r²SCAN run on LaNiSi (I41md) finished: magnetic moment = 0.00 μB per formula unit
r²SCAN run on Be₂InSi₂N₅ (C2) finished: magnetic moment = 0.00 μB per formula unit
GGA-PBE run on CsNaMnH₆ (cesium sodium manganese hydride) (F4̄3m) (remark: another spin order may be lower) finished: magnetic moment = 3.00 μB per formula unit
r²SCAN run on Ba-Pd-Ag compound BaPd₄Ag₈ (I4/mmm) finished: magnetic moment = 0.00 μB per formula unit
PBE+U run on LiCrCO₄ (Pnma) (remark: another spin order may be lower) finished: magnetic moment = 3.00 μB per formula unit
r²SCAN run on SrY₂Si₃O₁₀ (P1̄) finished: magnetic moment = 0.00 μB per formula unit
r²SCAN run on PtFeSn₂O₆ (platinum iron tin oxide) (Cmmm) (remark: another spin order may be lower) finished: magnetic moment = 4.02 μB per formula unit
r²SCAN run on Ag₃B₂ (silver boride) (P1̄) finished: magnetic moment = 0.00 μB per formula unit
SCAN run on fct CoPt finished: magnetic moment = 2.41 μB per formula unit
r2SCAN+rVV10 run on Rb₂Ta₃Ru₈In₂Sn₅ (P4/mmm) finished: magnetic moment = 0.00 μB per formula unit
r²SCAN run on TaCo₂B₄ (tantalum cobalt boride) (Immm) finished: magnetic moment = 0.00 μB per formula unit
GGA-PBE run on HfZrMo2O8 (C222) (remark: another spin order may be lower) finished: magnetic moment = 3.54 μB per formula unit
PBE+U run on Cd2MnVO6 (Cmcm) finished: magnetic moment = 0.00 μB per formula unit
r²SCAN run on Mo3Se2S4 (C2/c) finished: magnetic moment = 0.00 μB per formula unit
rev-vdW-DF2 run on VSnPtSe₆ (vanadium tin platinum selenide) (P3m1) (remark: another spin order may be lower) finished: magnetic moment = 1.23 μB per formula unit
r²SCAN run on V-Mn-Rh-Ga compound VMnRh₄Ga₂ (P4/mmm) finished: magnetic moment = 6.06 μB per formula unit